Simulation summary

When Tl2VBr6 [C2/m, #12] is calculated with r2SCAN+U+rVV10 shifted to the HSE06 gap, the computed blueshift of the absorption onset from the bandgap is 0.21 eV, the E_onset (direct absorption, α = 10/μm) is 1.79 eV, the α_dir(589 nm) is 16 per μm and the ideal solar cell efficiency η (thickness L = 0.5 μm, direct absorption) is 26.9 %. When Pd(AsF6)2 [P-1] is calculated with r2SCAN+rVV10 shifted to the HSE06 gap, the long-wavelength refractive index is 1.53, the electronic dielectric constant is 2.36, the refractive index at 589 nm is 1.56, the birefringence Δn at long wavelengths is 0.082, the double refraction for 589 nm light is 0.097 and the reciprocal dispersive power is 26. When a Ge–Ti defect pair (Ge_Si–Ti_Si) in 4H-silicon carbide is calculated with HSE, the binding energy of the complex (isolated defects minus complex) for Ge_Si^× + Ti_Si^× → (Ge_Si–Ti_Si)^× is -0.02 eV and the binding energy of the complex (isolated defects minus complex) for Ge_Si^× + Ti_Si′ → (Ge_Si–Ti_Si)′ is -0.04 eV. We ran r2SCAN+U+rVV10 on Rb2CaCrCl6 [I4/mmm, #139] and found that its effective mass of holes in the a–b plane is 17 m_0 and its effective mass of holes in the c direction is 1.0 m_0. We ran r²SCAN on ZnPbHg6Se8 [Pm, #6] and found that its mean bond length between the Zn site and its 4 nearest neighbours is 2.488 angstrom. We ran vdW-DF-C09 on NaLaHf2O6 [R3, #146] and found that its computed band gap E_g is 4.19 eV. When Li4MnV3(PO4)4 [Pm, #6] is calculated with r2SCAN+U shifted to the HSE06 gap, the E_onset (direct absorption, α = 1/μm) is 4.45 eV, the computed blueshift of the absorption onset from the bandgap is 0.51 eV, the E_onset (direct absorption, α = 10/μm) is 7.91 eV, the α_dir(589 nm) is 0.00 per μm and the ideal solar cell efficiency η (thickness L = 0.5 μm, direct absorption) is 0.0 %. We ran r²SCAN on PdAu6In [P-6m2, #187] and found that its PDOS(E_F) of palladium 4d orbitals per eV per atom of Pd is 0.37, its PDOS(E_F) of gold 5d orbitals per eV per atom of Au is 0.092, its PDOS(E_F) of indium 5s orbitals per eV per atom of In is 0.15 and its PDOS(E_F) of indium 5p orbitals per eV per atom of In is 0.40.